Computed values

Q: What does DFT-LDA give for Cl4CrI2V (No. 12) (remark: not the ground state)?
A: The cell volume is 397.1 Å³ and the number of formula units Z is 2.

Q: What does DFT (PBEsol) give for Ag3LaPd2 (No. 191)?
A: The unit-cell volume (6 atoms) is 115.3 Å³.

Q: What does HSE06 hybrid DFT give for β-Ag3O4V?
A: The unit cell volume is 248.9 Å³ and the number of atoms in the cell is 16.

Q: What does PET-MAD-S 1.6 (machine-learned potential) give for Na4LiBr5 (I4/mmm)?
A: The unit-cell volume is 506.0 Å³ and the number of formula units Z is 2.

Q: What does r2SCAN meta-GGA give for Mg3PbSe4 (No. 221)?
A: The volume of the unit cell (8 atoms) is 186.1 Å³.

Q: What does DFT (PBEsol) give for CaInLa2 (No. 123)?
A: The unit cell volume is 129.9 Å³, the number of formula units Z is 1 and the volume per atom is 32.48 Å³.

Q: What does PET-OMat-S (machine-learned potential) give for Mo5TaW2 (No. 139)?
A: The unit-cell volume is 258.3 Å³ and the number of formula units Z is 2.

Q: What does r2SCAN meta-GGA give for Cd3HgTe6Zn2 (No. 8)?
A: The volume of the conventional unit cell (24 atoms) is 789.7 Å³.

Task: estimate the DFT (PBEsol) result for CsNaInBi (R3m).
Answer: volume of the conventional unit cell (hexagonal axes) 486.2 Å³ and number of atoms in the cell 12

Task: estimate the r2SCAN+rVV10 result for Mg3O9Ta2Zn (No. 158).
Answer: cell volume 321.9 Å³ and number of atoms in the cell 30

Task: estimate the DFT (PBEsol) result for BiMnRh (No. 216).
Answer: cell volume V 234.5 Å³, number of atoms in the cell 12 and volume per atom 19.54 Å³

Task: estimate the r2SCAN meta-GGA result for Ba2BiHgO6 (No. 148).
Answer: unit cell volume (hexagonal axes, 30 atoms) 472.5 Å³

Task: estimate the TM result for NbRb2S6Ta (No. 44) (remark: doubtful: the cells may differ in a second way, such as a distortion that only some of them made, so their differences needn't come from the stated change).
Answer: cell volume 525.2 Å³, number of formula units Z 2 and volume per atom 26.26 Å³

Task: estimate the r2SCAN meta-GGA result for ordered LaSe0.75S0.25 (No. 221).
Answer: cell volume V (8 atoms) 222.0 Å³ and volume per atom 27.76 Å³

Q: What does DFT (PBE) give for TiVCo2 (Pmm2)?
A: The conventional cell volume (4 atoms) is 49.76 Å³ and the volume per atom is 12.44 Å³.

Q: What does r2SCAN meta-GGA give for MgYAg2 (P63/mmc)?
A: The volume of the unit cell (8 atoms) is 173.8 Å³.

Task: estimate the HSE06 hybrid DFT result for K2O12P4Sr (No. 82).
Answer: cell volume V 581.4 Å³, number of atoms in the cell 38 and volume per atom 15.30 Å³

Q: What does BEEF-vdW give for Tl2Cd2(SO4)3 (P213)?
A: The unit cell volume (76 atoms) is 1211 Å³.

Task: estimate the r2SCAN meta-GGA result for Ag2CoS6Ti2 (No. 12).
Answer: unit cell volume 439.6 Å³, number of formula units Z 2 and volume per atom 19.98 Å³

Task: estimate the PET-MAD-S 1.6 (machine-learned potential) result for C2NbSiTa2 (No. 107).
Answer: volume of the unit cell (12 atoms) 166.9 Å³

Task: estimate the r2SCAN+rVV10 result for CSi4Sn (No. 156).
Answer: conventional cell volume (Z = 2) 217.0 Å³

Task: estimate the DFT-LDA result for Cu2Ga2S3Te (P3m1).
Answer: cell volume 158.2 Å³, number of formula units Z 1 and volume per atom 19.77 Å³

Task: estimate the PET-MAD-S 1.6 (machine-learned potential) result for Sn3Si3Ge2 (Cm).
Answer: unit cell volume 419.0 Å³, number of atoms in the cell 16 and volume per atom 26.19 Å³

Task: estimate the r2SCAN meta-GGA result for HfMn2O8W (No. 65) (remark: not the ground state).
Answer: unit cell volume (24 atoms) 274.2 Å³

Task: estimate the MACE-MPA-0 (machine-learned potential) result for O4TiV (No. 119).
Answer: volume of the conventional unit cell 139.5 Å³ and number of atoms in the cell 12

Task: estimate the r2SCAN+rVV10 result for MnVS4 (P2/m).
Answer: cell volume V 107.8 Å³ and number of atoms in the cell 6

Q: What does HSE06+D3(BJ) give for HfS5TeTiZr (No. 1)?
A: The unit-cell volume (Z = 1) is 195.7 Å³.

Task: estimate the EAM (force field) result for CoCu2 (P-3m1).
Answer: conventional cell volume (3 atoms) 34.79 Å³

Task: estimate the MS0 result for In3AlP3As (Amm2).
Answer: unit cell volume 401.9 Å³ and number of atoms in the cell 16

Q: What does HISS give for AgAu3 (No. 25)?
A: The conventional cell volume (Z = 1) is 70.31 Å³.

Q: What does r2SCAN meta-GGA give for FeLa2O6Ti (No. 225)?
A: The unit cell volume (40 atoms) is 485.3 Å³ and the volume per atom is 12.13 Å³.

Task: estimate the HSE06 hybrid DFT result for In3AlPAs3 (Cm).
Answer: unit-cell volume 420.3 Å³ and number of atoms in the cell 16